{"formula": "tin hexathiohypodiphosphate", "sg": "R-3", "case": "holes", "xc": "HSE06 with spin–orbit coupling", "thermoelectric power (TEP) at 900 K with doping of 1e+18 per cubic centimetre [uV/K]": 738, "thermoelectric power (TEP) at 900 K with doping of 1e+19 per cubic centimetre [uV/K]": 540, "thermoelectric power (TEP) at 900 K with doping of 1e+20 per cubic centimetre [uV/K]": 342, "thermoelectric power (TEP) at 900 K with doping of 1e+21 per cubic centimetre [uV/K]": 152}
{"formula": "CoRh5Pt6", "sg": "Immm", "xc": "r²SCAN with spin–orbit coupling", "orbital moment μL of Co for b-axis magnetisation [Bohr magnetons]": 0.096}
{"formula": "monoclinic SiAs", "sg": "C2/m", "case": "electrons", "xc": "HSE06 with spin–orbit coupling", "maximum S²σ/τ at 300 K [×10¹⁰ W/(m K² s)]": 25, "maximum S²σ/τ at 600 K [×10¹⁰ W/(m K² s)]": 70, "maximum S²σ/τ at 900 K [×10¹⁰ W/(m K² s)]": 110}
{"formula": "wolframite-type magnesium wolframate", "sg": "P2/c", "case": "Cl on the O site, 4g site at (0.28, 0.39, 0.06)", "xc": "r²SCAN with HSE06 band edges", "remark": "further charges may be stable", "PL band width W(300 K) for hole capture by the 0 state [eV]": 0.65}
{"formula": "CaLa2Cu", "sg": "P4/mmm", "xc": "DFT-r2SCAN", "net spin moment [Bohr magnetons per atom]": 0.00}
{"formula": "CdIn2SiO6", "sg": "R3", "case": "biaxially strained by +1.5% in the (0001) plane", "xc": "DFT-HSE06", "calculated direct gap Eg,dir [eV]": 3.102}
{"formula": "Cu8GaGe2", "sg": "Immm", "xc": "DFT-r2SCAN", "V/N [Å3/atom]": 12.9}
{"formula": "La2CoPdO6", "sg": "P21/c", "xc": "r²SCAN+U", "NN Pd–O separation [Å]": 2.02, "NN Co–O separation [Å]": 2.05, "NN La–O separation [Å]": 2.40}
{"formula": "C6H6N2O4", "sg": "Pc", "xc": "r²SCAN+rVV10", "elastic constant C46 [GPa]": 2.1}
{"formula": "In0.5Ga0.5As0.5625Sb0.4375/InAs on InAs(110)", "xc": "HSE06 with spin–orbit coupling", "conduction band offset (InAs relative to In0.5Ga0.5As0.5625Sb0.4375) [eV]": -0.290, "valence band offset (In0.5Ga0.5As0.5625Sb0.4375 relative to InAs) [eV]": 0.336, "calculated energy gap of In0.5Ga0.5As0.5625Sb0.4375 [eV]": 0.254, "calculated energy gap of InAs [eV]": 0.300}
{"formula": "CaIn8", "sg": "I4/mmm", "xc": "DFT-r2SCAN", "electronic density of states at the Fermi level N(EF) [per eV per atom]": 0.42}
{"formula": "Rb2Hg2PuTe4", "sg": "C2/m", "xc": "r²SCAN+rVV10", "electronic density of states at the Fermi level N(EF) [per eV per atom]": 0.39}